- Mn6AlSi in P4/mmm: DFT-r2SCAN volume of the unit cell (8 atoms) 101.4 Å³
- TaMo2N3 in R32: PET-MAD-S 1.6 (machine-learned potential) unit-cell volume (hexagonal axes, Z = 3) 186.1 Å³
- ordered Sr0.25Ca0.75O in Pm-3m: DFT-r2SCAN unit cell volume 117.7 Å³, number of atoms in the cell 8
- Ba2ScVO6 in Cmc21: r2SCAN+rVV10 unit cell volume (40 atoms) 662.0 Å³
- Be2(BO3)(OH)·H2O in P1: r2SCAN+rVV10 unit cell volume 88.77 Å³, number of atoms in the cell 11, volume per atom 8.070 Å³
- ScGe2TaO6 in Amm2: DFT-r2SCAN unit cell volume 268.9 Å³, number of formula units Z 2
- PrOsIrB2 in Fdd2: DFT-r2SCAN unit cell volume (Z = 8) 607.2 Å³, volume per atom 15.18 Å³
- Rb2Sn2O5 in P4/mmm: SevenNet-0 (machine-learned potential) unit cell volume (9 atoms) 152.7 Å³